- ScAu3 [I4/mmm]: DFT (r2SCAN) reflectance dip wavelength 530 nm, reflectance at the local minimum of the reflection spectrum 41 %
- Ba4PtTi2O10 [Cmce], Ti vacancy: r2SCAN with HSE06 band edges zero-phonon line (ZPL) for electron capture at q = -3 1.97 eV, reorganisation energy λ for electron capture by a centre of charge -3 0.68 eV, average vibrational quantum for electron capture by a centre of charge -3 66 meV, lower bound on the HR factor for electron capture at charge -3 10.2
- Hg3BeTe4 [I-42m], mobile electrons: r2SCAN+SOC (remark: The undoped crystal's own electrons and holes change the coefficient by 10 μV/K or more up to 10¹⁸ per cm³ at 600 K and up to 10¹⁸ at 900 K, and the second set's often at heavier doping and lower temperature too. Those values hang on the gap, and on giving electrons and holes the same relaxation time. r2SCAN usually makes a gap too narrow. HSE06 gives these bands a gap of 0.60 eV) peak τ-scaled power factor σS²/τ at 300 K 0.66 ×10¹⁰ W/(m K² s), peak τ-scaled power factor σS²/τ at 600 K 3.6 ×10¹⁰ W/(m K² s), peak τ-scaled power factor σS²/τ at 900 K 11 ×10¹⁰ W/(m K² s)
- KSb0.5Ta0.5O3/LaSc0.5Ga0.5O3 interface on GdScO3(001): a dielectric-dependent hybrid+SOC (remark: this method failed a lab check: barrier for electrons) electron barrier from the first layer into the second layer 1.901 eV